Calculations on SrV3O7 (No. 59) with PBEsol+DMFT at 600 K, paramagnetic yield a largest equal-time local moment along one axis in DMFT of 1.60 μ_B, a largest screened local moment along one axis from paramagnetic DMFT of 1.02 μ_B and a paramagnetic DFT+DMFT gap of 1.24 eV.